DFT results

formula & space group & functional & remark & bulk over shear modulus & longitudinal sound speed [km/s] & transverse sound speed [km/s] & mean sound speed [km/s] & Debye temperature [K] & minimum lattice thermal conductivity [W/(m K)] \\
\hline
Zr-Cu-Zn compound Zr$_{2}$CuZn & P4/mmm, tetragonal & DFT-r2SCAN & metallic, and in good metals electrons carry most of the heat & 4.77 & 4.57 & 1.85 & 2.10 & 239 & 0.67 \\